compound & symmetry & theory & remark & result \\
\hline
WV2B6 & P6/mmm & WC & - & volume of the conventional unit cell (Z = 1) 72.83 Å³ \\
Ag2Te2Se & C2/m & HSE06 & - & unit-cell volume 262.8 Å³; number of atoms in the cell 10 \\
Ca5Ir9B2Sb2 & P-6m2 & r2SCAN & - & unit-cell volume 308.3 Å³; number of formula units Z 1 \\
CdCl2-type NiI2 & R-3m & vdW-DF-C09 & not the ground state & unit cell volume (hexagonal axes, Z = 3) 244.2 Å³ \\
Yb2SiO4 & Fddd & r2SCAN & - & unit cell volume (Z = 8) 747.6 Å³ \\
Ag2Ga3Al6 & R-3m & r2SCAN & - & unit cell volume (hexagonal axes) 543.5 Å³; number of formula units Z 3; volume per atom 16.47 Å³ \\
ZnLuGaSe2STe & P1 & HISS & - & volume of the conventional unit cell 192.7 Å³; number of formula units Z 1 \\
CsRbPaBr6 & P-31c & r²SCAN+rVV10 & - & conventional cell volume 758.7 Å³; number of atoms in the cell 18 \\